When the I-42d SiO2 (001)/P21 HfZrO4 (001) [ferroelectric hafnia (100)] heterojunction, lattice match 2 is calculated with r2SCAN+rVV10 with HSE06 band edges, the VBO (SiO2 relative to HfZrO4) is -1.52 eV and the CBO (SiO2 relative to HfZrO4) is 0.591 eV.
When TiNb2Ge2 [P4/mbm] is calculated with r²SCAN, the Ti 3d partial density of states at the Fermi level per eV per Ti atom is 0.54, the Nb 4d partial density of states at the Fermi level per eV per Nb atom is 0.34, the Ge 4s partial density of states at the Fermi level per eV per Ge atom is 0.003 and the Ge 4p partial density of states at the Fermi level per eV per Ge atom is 0.043.
We ran HSE on triclinic AgAu2F12 [P-1] and found that its calculated band-gap energy is 2.44 eV.
We ran the study of a defect (r2SCAN+rVV10, against HSE06's band edges) on the point defect As_Se in monoclinic Li4In6Se11 [C2] and found that its defect formation energy at mid-gap under the most favorable growth conditions is 1.17 eV.